{"formula": "trigonal AlGeO3", "sg": "P-31m, trigonal", "xc": "DFT-r2SCAN", "lowest Γ-point phonon frequency excluding acoustic modes (imaginary reported as negative) [cm⁻¹]": 202.2, "orientationally averaged electronic relative permittivity ε_r,∞": 3.305, "mean long-wavelength refractive index": 1.818, "signed birefringence (n_ε − n_ω)": 0.092}
{"formula": "Li2Sn(OH)6·2H2O", "sg": "P21/c", "xc": "r2SCAN+rVV10", "electron effective mass m_e* along the b direction [m_e]": 0.51, "electron effective mass along a direction 5° from [10−1] [m_e]": 0.52, "electron effective mass along a direction 6° from [101] [m_e]": 0.53}
{"formula": "orthorhombic MgMnGeO4", "sg": "Pnma, orthorhombic", "xc": "r2SCAN+U (on a learned potential's structures, which DFT didn't relax again where its forces were small, with any size correction from that potential's own relaxations)", "lowest energy barrier for long-range migration of interstitial H [eV]": 0.256}
{"formula": "Na3LiU2Se6", "sg": "C2/m", "xc": "r2SCAN+rVV10", "shortest U–Se bond length [angstrom]": 2.82, "shortest Li–Se bond length [angstrom]": 2.90, "shortest Na–Se bond length [angstrom]": 2.95}
{"formula": "Ag4(SO4)Te", "sg": "P213", "xc": "DFT-r2SCAN", "powder d_eff [pm/V]": 13.2, "max. d_SHG (all polarizations parallel) [pm/V]": 18.0, "index of refraction": 2.519, "Miller's rule coefficient Δ [pm/V]": 0.086}
{"formula": "hexagonal Zr10In3Sb3", "sg": "P-62m, hexagonal", "xc": "DFT-r2SCAN", "real part ε_1 of the complex permittivity for 633 nm light": 2.3, "ε_2 at 633 nm": 22}
{"formula": "monoclinic sulfuric anhydride (SO3)", "sg": "P21/c, monoclinic", "case": "+2.25% (001) biaxial strain, out-of-plane dimension fixed", "xc": "HSE06+D3(BJ)", "calculated E_gap [eV]": 7.7}
{"formula": "FeB-type HfSi", "sg": "Pnma", "xc": "optB88-vdW", "formation enthalpy [eV/atom]": -0.8, "experimental value": "formation enthalpy -142 kJ/mol (298 K)"}
{"formula": "orthorhombic V3Rh4Pd", "sg": "Pmma, orthorhombic", "xc": "DFT-r2SCAN", "calculated E_gap [eV]": 0.0}
{"formula": "orthorhombic Pd5AgGe2", "sg": "Immm, orthorhombic", "xc": "DFT-r2SCAN", "Ge 4p orbital occupancy per atom": 2.6, "occupied Ge 4p band centre relative to E_F [eV]": -4.39}
{"formula": "hexagonal SrMgZn4", "sg": "P6/mmm, hexagonal", "xc": "PET-MAD-S 1.6 (machine-learned potential)", "second-order elastic constant C44 [GPa]": 26.48, "polycrystalline Poisson's ratio ν (Hill average)": 0.224, "longitudinal wave velocity of the polycrystalline aggregate [km s⁻¹]": 4.426, "polycrystalline shear wave velocity [km s⁻¹]": 2.641, "Debye temperature from elastic constants [K]": 319.2}
{"formula": "tetragonal TiTaC", "sg": "I41md, tetragonal", "xc": "DFT-r2SCAN", "cell volume per atom [Å^3/atom]": 13}
{"formula": "tetragonal UAsTe", "sg": "P4/nmm, tetragonal", "xc": "r2SCAN+rVV10", "As–As nearest-neighbor distance [angstrom]": 2.92, "shortest U–As bond length [angstrom]": 3.05, "shortest U–Te bond length [angstrom]": 3.14}
{"formula": "hexagonal SrMgAu", "sg": "P-62m, hexagonal", "xc": "DFT-r2SCAN", "B_0 [GPa]": 44}
{"formula": "Hf2RhAu3", "sg": "P4mm", "xc": "DFT-r2SCAN", "SC gap [meV]": 0.17, "relative variation of the superconducting energy gap Δ [%]": 130, "superconducting London penetration depth [nm]": 74, "ξ [nm]": 320, "electronic specific heat coefficient γ including electron-phonon enhancement [mJ/(K² mol of formula units)]": 10, "spin-summed Fermi-level DOS [per eV per atom]": 0.44}
{"formula": "triclinic C24H12F8I2N6O2", "sg": "P-1, triclinic", "xc": "r2SCAN+rVV10", "energy above the convex hull [meV/atom]": 424, "atomisation energy per atom [eV/atom]": 5.00, "density [g/cm^3]": 2.22, "formation enthalpy with spin-orbit coupling [eV/atom]": -0.230}